Calculated properties

Q: What does a learned potential, harmonic, on a structure that the potential relaxed and DFT didn't give for gold (Au) (Fm3̄m, cubic)?
A: The ω_upper/ω_lower of the lowest phonon gap (MLIP, 1 if none) is 1, the EZP (ML potential) is 18.0 meV atom⁻¹ and the MLIP vibrational entropy S_vib at 298 K is 46.2 J/(mol K).
Experiment gives Au (Fm-3m) a standard entropy of 47.5 J/(mol K) (fcc, 298 K).

Task: estimate the a learned potential, harmonic, on a structure that the potential relaxed and DFT didn't result for Ca4 Mn1 Te5 (I4̄, tetragonal).
Answer: ω_upper/ω_lower of the lowest phonon gap (MLIP, 1 if none) 1.49, EZP (ML potential) 23.1 meV atom⁻¹ and MLIP vibrational entropy S_vib at 298 K 440 J/(mol K)

Task: estimate the a learned potential, harmonic, on a structure that the potential relaxed and DFT didn't result for Sb2 Se4 Sr1 (R3̄m, rhombohedral).
Answer: ω_upper/ω_lower of the lowest phonon gap (MLIP, 1 if none) 1, EZP (ML potential) 20.9 meV atom⁻¹ and MLIP vibrational entropy S_vib at 298 K 301.0 J/(mol K)

Task: estimate the PET-MAD, harmonic, on a structure that the potential relaxed and DFT didn't result for Al2 In1 O6 Ti1 (R32, rhombohedral).
Answer: ω_upper/ω_lower of the lowest phonon gap (MLIP, 1 if none) 1, EZP (ML potential) 77.1 meV atom⁻¹ and MLIP vibrational entropy S_vib at 298 K 156 J/(mol K)

Q: What does a learned potential, harmonic, on a structure that the potential relaxed and DFT didn't give for Ba2 Ga1 La1 Se2 Te3 (Ima2, orthorhombic)?
A: The ω_upper/ω_lower of the lowest phonon gap (MLIP, 1 if none) is 1.27, the EZP (ML potential) is 19.5 meV atom⁻¹ and the MLIP vibrational entropy S_vib at 298 K is 413.1 J/(mol K).

Q: What does a learned potential, harmonic, on a structure that the potential relaxed and DFT didn't give for Bi2O3 (P21/c)?
A: The ω_upper/ω_lower of the lowest phonon gap (MLIP, 1 if none) is 1, the EZP (ML potential) is 44.9 meV atom⁻¹ and the MLIP vibrational entropy S_vib at 298 K is 151.0 J/(mol K).
Experimentally, Bi2O3 (monoclinic, P21/c) has a standard entropy of 151 J/(mol K).

Task: estimate the PET-MAD, harmonic, on a structure that the potential relaxed and DFT didn't result for ScNi4Si3 (Amm2).
Answer: ω_upper/ω_lower of the lowest phonon gap (MLIP, 1 if none) 1.03, EZP (ML potential) 45.8 meV atom⁻¹ and MLIP vibrational entropy S_vib at 298 K 196.0 J/(mol K)

Q: What does a learned potential, harmonic, on a structure that the potential relaxed and DFT didn't give for tetraindium tritelluride (In₄Te₃) (Pnnm, orthorhombic)?
A: The ω_upper/ω_lower of the lowest phonon gap (MLIP, 1 if none) is 1.05, the EZP (ML potential) is 17.5 meV atom⁻¹ and the MLIP vibrational entropy S_vib at 298 K is 340.9 J/(mol K).